{"formula": "GaO₂V (011̄5)", "sg": "R3̄m", "case": "outermost layer half a plane of Ga, subsurface O", "xc": "DFT-r2SCAN", "surface energy γ [J/m2]": 1.1}
{"formula": "NiPd2As2", "sg": "Ibam", "xc": "DFT-r2SCAN", "average Bader volume per Ni atom [Å³]": 10.9, "average Bader volume per Pd atom [Å³]": 16.2, "average Bader volume per As atom [Å³]": 16.7}
{"formula": "AgGaSSe", "sg": "I2₁2₁2₁", "xc": "DFT-r2SCAN", "Ag RMS displacement per axis at 298 K [Å]": 0.183, "Ga RMS displacement per axis at 298 K [Å]": 0.111, "Se RMS displacement per axis at 298 K [Å]": 0.123, "S RMS displacement per axis at 298 K [Å]": 0.119}
{"formula": "Cs₃Rb₃Se₅Te", "sg": "P31m", "case": "(1,1) superlattice", "xc": "DFT (LDA)", "remark": "doubtful", "directionally averaged hole effective mass (harmonic mean) [m0]": 1.491}
{"formula": "Zr8Rh3Cu", "sg": "P4/mmm", "xc": "DFT-r2SCAN", "shear modulus [GPa]": 51.9, "Young's modulus of elasticity [GPa]": 138, "transverse contraction ratio": 0.33, "ρ [g/cm3]": 7.88, "B [GPa]": 132, "A_U": 0.13}
{"formula": "O₂SrZn", "sg": "R3̄m", "case": "-2% biaxial strain parallel to (101̄0)", "xc": "DFT-r2SCAN", "m_e* [m0]": 0.55}
{"formula": "LuTiSi", "sg": "P4/nmm", "xc": "DFT-r2SCAN", "phonon-limited in-plane resistivity ρ_ab at 300 K [μΩ-cm]": 37.56, "phonon-limited resistivity along the c axis at 300 K [μΩ-cm]": 74.29, "electron-phonon mass enhancement parameter λ": 0.286, "electron mean free path at 300 K [nm]": 4.628}
{"formula": "O₂Pr₂Te", "sg": "I4/mmm", "case": "missing tellurium atom (v_Te), in the growth regime where the defect forms most readily", "xc": "r2SCAN with HSE06 band edges", "remark": "further charges may be stable", "ΔH_f (E_F = E_VBM + E_g/2) [eV]": -1.01}
{"formula": "CoFe₂", "sg": "Cmmm", "xc": "DFT-r2SCAN", "per cent change in a-axis length for a unit-cell volume change of 1 per cent": 0.33, "percent change in lattice parameter b per 1% change in volume": 0.34, "axial strain ε_c (%) at a volume strain of 1%": 0.33}
{"formula": "zinc-blende InP", "case": "defect pair of silicon substituting for indium and nitrogen substituting for phosphorus (Si_In–N_P)", "xc": "DFT-r2SCAN", "association energy (energy cost of separating the pair) for N_P⁰ + Si_In⁺ → (N_P-Si_In)⁺ [eV]": -0.02}
{"formula": "Ba3Au4Al4", "sg": "Cmcm", "xc": "DFT-r2SCAN", "average Bader charge of Ba [e]": 1.25, "average Bader charge of Au [e]": -2.45, "average Bader charge of Al [e]": 1.51}
{"formula": "AlGaSe₅Sr₂", "sg": "Cmc2₁", "xc": "r2SCAN+rVV10", "averaged Sr self-IFC [N/m]": 73, "averaged Ga self-IFC [N/m]": 165, "averaged Al self-IFC [N/m]": 105, "averaged Se self-IFC [N/m]": 106}